Calculated properties

Calculations on HgRuF6 (space group P-1) with r2SCAN yield a conventional cell volume of 114.7 Å³ and a number of formula units Z of 1.
With HSEsol, we obtain for La2Co4SiGeN2 (space group Amm2) (remark: doubtful) a conventional cell volume of 287.8 Å³, a number of formula units Z of 2 and a volume per atom of 14.39 Å³.
With PBE, we obtain for CaMnSn (space group P4/nmm) a conventional cell volume of 148.2 Å³ and a number of atoms in the cell of 6.
Calculations on Nb5CN4 (space group P-6m2) with MACE-MPA-0 (machine-learned potential) yield a conventional cell volume (10 atoms) of 110.8 Å³.
Calculations on low cristobalite (silica) with r²SCAN+rVV10 yield a conventional cell volume (12 atoms) of 161.8 Å³ and a volume per atom of 13.48 Å³.
With r²SCAN+rVV10, we obtain for CaYAsSe (space group R3m) a conventional cell volume (hexagonal axes, Z = 3) of 304.4 Å³ and a volume per atom of 25.37 Å³.
Calculations on W4TiN5 (space group P-6m2) with r2SCAN yield a conventional cell volume (10 atoms) of 100.6 Å³.
With r2SCAN, we obtain for Ba4Mg4Ag4Al3Ga (space group R3m) a conventional cell volume (hexagonal axes, 48 atoms) of 1403 Å³.
With r²SCAN+rVV10, we obtain for ScAlMo2Sb2O12 (space group Cmmm) a conventional cell volume (Z = 2) of 394.2 Å³.
With r2SCAN, we obtain for dihafnium selenide (space group P6_3/mmc) a conventional cell volume (6 atoms) of 125.3 Å³ and a volume per atom of 20.88 Å³.
With r2SCAN, we obtain for OsBeSi (space group P4/nmm) a conventional cell volume of 69.78 Å³, a number of atoms in the cell of 6 and a volume per atom of 11.63 Å³.
With r²SCAN+U, we obtain for Mg3Fe4V6O24 (space group P-1) a conventional cell volume (37 atoms) of 461.4 Å³.
With PBEsol, we obtain for Cs2SnSe3 (space group Cmcm) a conventional cell volume of 892.4 Å³ and a number of atoms in the cell of 24.
With MACE-MPA-0+D3(BJ) (machine-learned potential), we obtain for GaLu3O6 (space group R3) a conventional cell volume (hexagonal axes, Z = 3) of 372.4 Å³.
Calculations on fcc tantalum with EAM (force field) yield a conventional cell volume (4 atoms) of 73.30 Å³ and a volume per atom of 18.32 Å³.
Calculations on CaZrBi2 (space group R-3m) with TPSS yield a conventional cell volume (hexagonal axes, Z = 3) of 358.9 Å³ and a volume per atom of 29.90 Å³.
With PET-OMat-S (machine-learned potential), we obtain for MoVSi2 (space group Cmmm) a conventional cell volume (8 atoms) of 109.9 Å³.
With WC, we obtain for SnAu (space group P6_3/mmc) a conventional cell volume of 107.9 Å³ and a number of formula units Z of 2.
Calculations on Hf2Ta4Rh5Ir2Sb7 (space group P1) with r2SCAN yield a conventional cell volume (Z = 1) of 414.6 Å³.
Calculations on YTaAs (space group I4/mmm) with PET-OMat-S (machine-learned potential) yield a conventional cell volume (12 atoms) of 246.5 Å³ and a volume per atom of 20.54 Å³.
With HSE06+D3, we obtain for lead tetrachloride (space group I-42m) a conventional cell volume of 349.0 Å³ and a number of formula units Z of 2.
With PET-OMAD-S (machine-learned potential), we obtain for CaYPS (space group R3m) a conventional cell volume (hexagonal axes, 12 atoms) of 269.5 Å³.
With PET-OMAD-S (machine-learned potential), we obtain for NbZrW2C4 (space group P2/m) a conventional cell volume of 87.51 Å³, a number of formula units Z of 1 and a volume per atom of 10.94 Å³.
Calculations on LaNiBN (space group P4/nmm) with PBEsol yield a conventional cell volume (8 atoms) of 101.2 Å³.
With PBE, we obtain for EuNi2B2C (space group I4/mmm) a conventional cell volume (Z = 2) of 135.2 Å³.
With r2SCAN, we obtain for Nb6TcBi (space group Pm-3) a conventional cell volume (8 atoms) of 145.7 Å³.
Calculations on Ga2IBr (space group C2/m) with r²SCAN+D3(BJ) yield a conventional cell volume (16 atoms) of 549.1 Å³.
Calculations on Au2In3Sb (space group R3m) with PBEsol yield a conventional cell volume (hexagonal axes, 18 atoms) of 430.7 Å³.
Calculations on hafnium nitride (space group P6_3/mmc) with PET-OMAD-S (machine-learned potential) yield a conventional cell volume of 45.37 Å³ and a number of atoms in the cell of 4.
Calculations on MoReS4 (space group Cm) with PBE+D3(BJ) yield a conventional cell volume of 203.9 Å³ and a number of formula units Z of 2.
Calculations on Ga3Al2PSb4 (space group Cm) with PBE yield a conventional cell volume of 560.8 Å³ and a number of atoms in the cell of 20.
Calculations on CaCo2NiB2 (space group Cmmm) with r2SCAN yield a conventional cell volume (12 atoms) of 129.0 Å³ and a volume per atom of 10.75 Å³.